Ni$_{2}$AuSn$_{4}$ (R-3m) by PET-MAD-S 1.6 (machine-learned potential) -> volume of the unit cell (hexagonal axes) 414.3 Å³, number of formula units Z 3
magnesium silicon nitride (MgSiN$_{2}$) (R-3m) by PBEsol -> volume of the unit cell (hexagonal axes) 101.2 Å³, number of formula units Z 3
K$_{4}$P$_{3}$H$_{7}$ (R3) by r2SCAN -> volume of the unit cell (hexagonal axes, 42 atoms) 926.1 Å³
LaAl$_{3}$Te$_{6}$ (C2/m) by r2SCAN+rVV10 -> volume of the unit cell 1318 Å³, number of formula units Z 4
RbTaAs$_{2}$ (I-42d) by r2SCAN -> volume of the unit cell 570.3 Å³, number of atoms in the cell 16
HgMg$_{3}$S$_{2}$Se$_{2}$ (P3m1) by r2SCAN -> volume of the unit cell 203.0 Å³, number of formula units Z 1
Y$_{3}$Se$_{2}$ (R-3c) by r2SCAN -> volume of the unit cell (hexagonal axes, 30 atoms) 819.9 Å³, volume per atom 27.33 Å³
RhAl$_{3}$ (Cmcm) by r2SCAN -> volume of the unit cell (16 atoms) 242.5 Å³
rubidium telluride (Rb$_{2}$Te) (P-3m1) by r2SCAN+rVV10 -> volume of the unit cell 130.6 Å³, number of formula units Z 1
RaBaSe2 (R-3m) by optB88-vdW -> volume of the unit cell (hexagonal axes) 454.9 Å³, number of atoms in the cell 12
C$_{4}$H$_{2}$N$_{10}$O$_{7}$ (Pc) by rVV10 -> volume of the unit cell (46 atoms) 494.9 Å³
ScBiO$_{2}$Te (I4mm) by PBEsol -> volume of the unit cell 178.4 Å³, number of formula units Z 2
RbCrS$_{2}$ (R3m) by MS-PBEl -> volume of the unit cell (hexagonal axes, Z = 3) 266.9 Å³
AgAuCl$_{2}$F$_{2}$ (P2$_{1}$/c) by optB86b-vdW -> volume of the unit cell 239.4 Å³, number of atoms in the cell 12
Hf$_{3}$Fe$_{3}$Pb$_{2}$Ge (P-6) by PBEsol -> volume of the unit cell (9 atoms) 156.8 Å³
Y$_{2}$SiWO$_{8}$ (I-4) by PET-OMat-S (machine-learned potential) -> volume of the unit cell 285.8 Å³, number of atoms in the cell 24
CuAu-ordered Ga$_{2}$AsSb (P-4m2) by PET-OMat-S (machine-learned potential) -> volume of the unit cell 107.5 Å³, number of formula units Z 1
USn (Pm-3m) by HSE06 -> volume of the unit cell (Z = 1) 53.17 Å³
SrMg$_{2}$Bi$_{2}$ (P-3m1) by r2SCAN+rVV10 -> volume of the unit cell (5 atoms) 158.2 Å³, volume per atom 31.64 Å³
SiTeS (P2$_{1}$/c) by HSE06 -> volume of the unit cell 408.5 Å³, number of formula units Z 4
HfWTiN$_{3}$ (P-3m1) by MS-PBEl -> volume of the unit cell (Z = 2) 124.8 Å³
TiFeCoAl (F-43m) by PBEsol -> volume of the unit cell (16 atoms) 188.7 Å³
NaGeSb (P6$_{3}$mc) by PET-OMat-S (machine-learned potential) -> volume of the unit cell 171.4 Å³, number of atoms in the cell 6, volume per atom 28.57 Å³
V$_{2}$F$_{9}$ (P1) by r2SCANh -> volume of the unit cell (11 atoms) 141.7 Å³
Nb$_{3}$AsP$_{2}$ (C2) by r2SCAN -> volume of the unit cell (Z = 4) 395.9 Å³, volume per atom 16.50 Å³
HfGe$_{2}$O$_{6}$ (P-31m) by r2SCAN -> volume of the unit cell 92.97 Å³, number of formula units Z 1
LaH$_{3}$O$_{3}$ (P6$_{3}$/m) by MACE-MPA-0 (machine-learned potential) -> volume of the unit cell (Z = 2) 145.5 Å³
Na$_{4}$UO$_{5}$ (I4/m) by r2SCAN -> volume of the unit cell (20 atoms) 259.6 Å³
PNbO4 (Cmcm) by SevenNet-l3i5 (machine-learned potential) (remark: doubtful: it relaxed to a cell whose proportions differ from the given one's by over 8%) -> volume of the unit cell (Z = 4) 454.3 Å³
ordered Ba$_{0.5}$Sr$_{0.5}$ZnSn (P-3m1) by r2SCAN -> volume of the unit cell 179.4 Å³, number of atoms in the cell 6
YPt$_{3}$Ge (P4mm) by MACE-MPA-0 (machine-learned potential) -> volume of the unit cell (5 atoms) 93.45 Å³, volume per atom 18.69 Å³
gray tin (tin) by revTPSS -> volume of the unit cell 280.3 Å³, number of atoms in the cell 8